DFT results

According to r2SCAN meta-GGA, a disordered solid solution of TaxSc1−xB2 (x = 0.5) (P6/mmm) has an average tantalum–boron nearest-neighbour (NN) separation of 2.46 angstrom and an average scandium–boron nearest-neighbour (NN) separation of 2.47 angstrom.
At the r2SCAN meta-GGA level, a disordered solid solution of Zr2Se0.75S0.25 (Pnnm) shows an average zirconium–selenium nearest-neighbour (NN) separation of 2.78 angstrom and an average zirconium–sulfur nearest-neighbour (NN) separation of 2.73 angstrom.